| Formula | Symmetry | Case | Functional | Result | measured |
|---|---|---|---|---|---|
| La7GdO12 | I212121 | - | r2SCAN meta-GGA | vibrational entropy (50 K) 40 J/(mol K); vibrational entropy (100 K) 140 J/(mol K); vibrational entropy (200 K) 344 J/(mol K); vibrational entropy (298 K) 506 J/(mol K); vibrational entropy (600 K) 828 J/(mol K); vibrational entropy (1000 K) 1076 J/(mol K) | - |
| YGdPBr2 | P3m1 | - | r2SCAN+rVV10 | energy above hull 0.0 meV/atom; cohesive energy 5.04 eV/atom; states at Fermi level 0.24 per eV per atom; unenhanced Sommerfeld coefficient 2.85 mJ/(mol K²); density 5.31 g/cm³ | - |
| Ga2ZnIr2TiLi2 | P-4m2 | - | r2SCAN meta-GGA | energy above hull 4 meV/atom; cohesive energy 4.26 eV/atom; states at Fermi level 0.51 per eV per atom; unenhanced Sommerfeld coefficient 9.52 mJ/(mol K²); density 9.81 g/cm³; formation energy with spin-orbit coupling -0.598 eV/atom | - |
| Sn2Al3MnSc3 | P-62m | - | r2SCAN meta-GGA | energy above hull 59 meV/atom; cohesive energy 4.13 eV/atom; states at Fermi level 0.53 per eV per atom; unenhanced Sommerfeld coefficient 11.16 mJ/(mol K²); density 4.78 g/cm³; formation energy with spin-orbit coupling -0.505 eV/atom | - |
| NiCo7 | Fm-3m | - | PBEsol+DMFT | electronic heat capacity coefficient γ 109.36 mJ/(mol K²) | - |
| SnNi | Pbam | - | r2SCAN meta-GGA | energy above hull 18 meV/atom; cohesive energy 4.15 eV/atom; states at Fermi level 0.33 per eV per atom; unenhanced Sommerfeld coefficient 1.58 mJ/(mol K²); density 9.01 g/cm³; formation energy with spin-orbit coupling -0.189 eV/atom | SnNi (phase not stated): formation enthalpy -62.7 kJ/mol (298 K) |
| Ir3Co | Imm2 | (100) surface, 6.7 Å film | PBEsol+DMFT | electronic heat capacity coefficient γ 32.876 mJ/(mol K²) | - |
| In2MgCuTe4 | I-42m | - | r2SCAN+rVV10 | energy above hull 119 meV/atom; cohesive energy 3.07 eV/atom; states at Fermi level 0.37 per eV per atom; unenhanced Sommerfeld coefficient 6.88 mJ/(mol K²); density 5.17 g/cm³; formation energy with spin-orbit coupling -0.409 eV/atom | - |
| Bi3La4 | I-43d | - | PBEsol, quasi-harmonic to first order, at constant pressure, with the electrons' part, if any | heat capacity at constant pressure at 300 K by PBEsol 180.6 J/(mol K) | - |
| Cu3NiCo | Imm2 | - | PBEsol+DMFT | electronic heat capacity coefficient γ 66.95 mJ/(mol K²) | - |
| GaZnCu3 | Cmcm | - | r2SCAN meta-GGA | energy above hull 55 meV/atom; cohesive energy 3.26 eV/atom; states at Fermi level 0.28 per eV per atom; unenhanced Sommerfeld coefficient 3.35 mJ/(mol K²); density 8.38 g/cm³ | - |
| W2GaCuO6 | R3 | ε_biax = -0.8% in the (0001) plane | PBEsol+DMFT | electronic heat capacity coefficient γ 12.79 mJ/(mol K²) | - |